Calculated properties

compound & space group & case & theory & remark & result \\
\hline
CsCoCl4 & I41/a & double counting: following, kelvin: 600 & PBEsol+DMFT at 600 K, paramagnetic & - & gap of the paramagnet by DMFT 1.5 eV; paramagnet's largest lasting local moment along one axis by DMFT 3.7 μB; largest instantaneous local moment along one axis by DMFT 3.72 μB \\
WCu2Pt & P4/mmm & - & DFT (r2SCAN) & - & density of states within about 0.2 eV of the Fermi level 1.046 states/eV per atom; mean Fermi velocity 3.044 10⁵ m/s; shear modulus (Hill average) 35.33 GPa; Young's modulus (Hill average) 100.6 GPa; elastic constant C11 301.2 GPa; elastic constant C12 243.9 GPa \\
CsCuF4 & P4/mmm & - & DFT (r2SCAN) & - & share of F p in the valence edge 66 % \\
rhombohedral Ti-Cu-Be compound Ti2CuBe3 & R-3m, no. 166 & - & DFT (r2SCAN) & - & density 4.44 g/cm³; energy above competing phases -2 meV/atom; cohesive energy 4.34 eV/atom; states at Fermi level 0.39 per eV per atom \\
Sn2OS & P4/nmm & - & HSE06+D3 & - & calculated band gap 1.6 eV \\
tetragonal LuIr2B2 (lutetium iridium boride) & P4/nmm, no. 129 & NSP calculation & DFT (r2SCAN) & - & density 14.80 g/cm³; cohesive energy 6.87 eV/atom; states at Fermi level 0.38 per eV per atom \\
cubic Y-Ag-Sn compound YAg2Sn & Fm-3m, no. 225 & cell parameters taken from YPd2Sn & optB88-vdW & doubtful & mean Fermi velocity 8.280 10⁵ m/s \\
tetragonal NaAgC2 (sodium silver carbide) & P4/mmm, no. 123 & - & DFT (r2SCAN) & - & formation energy 0.4 eV/atom \\
thallium in copper at +0.4 GPa and 500 °C & - & - & PBEsol barriers and modes in the five-frequency model & positive pressure is hydrostatic tension & log10 of the solute's D in cm²/s -13.48 \\
cubic Ag-Cu-Al compound AgCuAl & F-43m, no. 216 & - & DFT (PBE) & - & density of states within about 0.2 eV of the Fermi level 0.377 states/eV per atom; mean Fermi velocity 11.59 10⁵ m/s \\
tetragonal Mg-Ir-Be compound MgIr2Be2 & I4/mmm, no. 139 & - & DFT (r2SCAN) & - & density 10.43 g/cm³; cohesive energy 5.07 eV/atom; states at Fermi level 0.24 per eV per atom \\
monoclinic Au-Cu-Sn compound Au3CuSn4 & C2/m, no. 12 & biaxially strained by -1% in the (001) plane & DFT (PBE) & - & longest distance from Cu to its first shell of neighbours 2.889 Å; strain normal to the (001) plane 1.241 % \\
orthorhombic Ca-Pd-In compound CaPdIn2 & Cmcm, no. 63 & - & DFT (PBE) & - & net magnetic moment 0.0 μB/atom \\
NiAs-type TiSb & - & - & DFT (r2SCAN) & - & density 6.39 g/cm³; energy above competing phases -53 meV/atom; cohesive energy 4.18 eV/atom; states at Fermi level 0.83 per eV per atom \\
hexagonal Ba2InAlO5 (barium indium aluminum oxide) & P6_3/mmc, no. 194 & - & DFT (r2SCAN) & - & calculated Kane energy of the transition across the least direct gap 0.59 eV \\
Ag2Ba2MnO2Se2 & I4/mmm & - & DFT (r2SCAN) & - & density 6.66 g/cm³; energy above competing phases 97 meV/atom; cohesive energy 4.32 eV/atom \\